Calculated properties

Within r2SCAN, Ti5Rh6Pd (space group Immm) is found to have a shortest Ti–Rh distance of 2.55 Å and a shortest Ti–Pd distance of 2.74 Å. P-type carriers in ordered AgTe0.5SeS0.5 (space group Cc) was studied in r2SCAN with spin–orbit coupling (remark: The undoped crystal's own electrons and holes change the coefficient by 10 μV/K or more up to 10¹⁸ per cm³ at 600 K and up to 10¹⁹ at 900 K, and the second set's often at heavier doping and lower temperature too. Those values hang on the gap, and on giving electrons and holes the same relaxation time. r2SCAN usually makes a gap too narrow. HSE06 gives these bands a gap of 1.24 eV), where its Seebeck coefficient at 600 K and a carrier concentration of 1e+18 cm⁻³ equals 632 μV/K, its Seebeck coefficient at 600 K and a carrier concentration of 1e+19 cm⁻³ equals 446 μV/K, its Seebeck coefficient at 600 K and a carrier concentration of 1e+20 cm⁻³ equals 257 μV/K and its Seebeck coefficient at 600 K and a carrier concentration of 1e+21 cm⁻³ equals 98 μV/K.